According to LDA, PbCd<sub>3</sub>Hf<sub>4</sub>N<sub>2</sub> (P-3m1) has a volume of the unit cell (20 atoms) of 340.4 Å³.
At the HSE06 level, silver tetracyanoborate (P-43m) shows a volume of the unit cell of 193.5 Å³ and a number of atoms in the cell of 10.
According to r2SCAN, alpha-gadolinium sesquisulfide has a volume of the unit cell of 445.0 Å³ and a number of atoms in the cell of 20.
According to HSE06, MgSnN2 (Pna21) has a volume of the unit cell (Z = 4) of 221.3 Å³.